Simulation summary

- CaY3Ga8 (R3m): PBEsol volume of the unit cell (hexagonal axes, 36 atoms) 686.8 Å³
- RuNi3Ge2 (P4mm): r2SCAN unit cell volume 75.05 Å³, number of formula units Z 1, volume per atom 12.51 Å³